[PBEsol+DMFT at 600 K with a fixed double counting] CaFe₂AsN (Cmcm), double counting: fixed, kelvin: 600: minimum of the magnetic-ion character at the VBM and at the CBM (DMFT, 0 if gapless or if the gap is set by a wide band) = 0.0 %
[r2SCAN] MgIBr (R3m): high-frequency dielectric constant used as input to AMSET = 3.6, hole deformation potential = 2.5 eV, fraction of hole scattering due to polar phonons in the pure crystal at 300 K = 92 %